First-principles data

- columbite manganese niobate, temp. 300 K: r2SCAN+U frequency below which phonons contribute 50% of κL in 100 nm grains 84 1/cm, frequency below which phonons contribute 90% of κL in 100 nm grains 233 1/cm
- Pt9 Zn2 Zr1 [P4/mmm]: r2SCAN meta-GGA zirconium electric field gradient (Vzz) -0.71 ×10²¹ V/m², quadrupole asymmetry parameter for zirconium 0.00, magnitude of e²qQ/h at the Zr site 3.02 MHz, position of the highest-frequency peak in the zirconium NQR spectrum 0.906 MHz, zinc electric field gradient (Vzz) 0.25 ×10²¹ V/m², quadrupole asymmetry parameter for zinc 0.00
- Ca1 O6 Ti1 W1 [P-31c]: HSE06 hybrid DFT theoretical band gap 4.91 eV
- (0 1 1)-oriented monoclinic wolframite-type copper(II) tungstate surface [P2/c], terminated by O over Cu: r2SCAN meta-GGA outward relaxation of surface O atoms relative to the slab center -0.16 angstrom
- P-3m1 calcium iodide (0001) on a P-4m2 Si3Ge (110) [diamond structure (100)] substrate: r2SCAN+rVV10 with HSE06 band edges valence band offset of the film with respect to the substrate -2.43 eV, conduction band offset of the film with respect to the substrate 1.03 eV
- (0001)-oriented Mn6 Sn6 Zr1 surface [P6/mmm]: RPBE surface formation energy 0.86 J m⁻²
- (0 1 -1)-oriented α-yttrium pyrosilicate surface, terminated by 3 O over O, from the bulk band edges: r2SCAN meta-GGA VBM depth below vacuum 7.66 eV
- Ir2 Ru1 [P-3m1]: PBEsol+DMFT theoretical band gap 0.00 eV
- Cu1 Pt6 Zr1 [P4/mmm], at 16 gigapascals: r2SCAN+rVV10 near-Fermi-level density of states (DOS, window half-width ≈ 0.2 eV) 0.763 states/eV per atom
- Cu1 Zn13 [C2/m]: r2SCAN meta-GGA bulk elastic modulus 94 GPa
- Ag5 Cu1 Y6 [Immm]: r2SCAN meta-GGA Y 4d contribution to N(EF) in states per eV per Y atom 0.76, Cu 3d contribution to N(EF) in states per eV per Cu atom 0.089, Ag 4d contribution to N(EF) in states per eV per Ag atom 0.054
- Ba2Gd(BO3)2Cl [P21/m]: r2SCAN meta-GGA B a-axis RMS displacement at 298 K 0.081 angstrom, rms displacement of B along the b axis at 298 K 0.085 angstrom, rms vibrational amplitude of boron in the c direction at 298 K 0.091 angstrom, O a-axis RMS displacement at 298 K 0.100 angstrom, rms displacement of O along the b axis at 298 K 0.102 angstrom, rms vibrational amplitude of oxygen in the c direction at 298 K 0.121 angstrom
- CaO2 [Immm]: r2SCAN meta-GGA (remark: without LO-TO splitting) maximum zone-center phonon frequency (no LO-TO splitting) 903 1/cm
- Au3 Ca2 Pd1 [Pmm2]: r2SCAN meta-GGA shear modulus μ 15.5 GPa, Young's modulus of elasticity 43.1 GPa, Poisson ratio (ν) 0.39, theoretical density 9.73 g/cc, K 53.5 GPa, AU 2.2
- Cu1 Hg1 S2 Tl1 [P2/c]: r2SCAN + spin-orbit coupling SOC-induced valence-band spin splitting 0.00 meV, k-linear spin-splitting coefficient of the valence band 0.00 eV Å, conduction-band spin splitting Δc 0.00 meV, spin-splitting coefficient αCB 0.00 eV Å
- C16H14BaO8 [C2/c]: r2SCAN+rVV10 shear modulus μ 6.7 GPa, Young's modulus of elasticity 17.4 GPa, Poisson ratio (ν) 0.29, theoretical density 1.92 g/cc, K 12.7 GPa, AU 2.0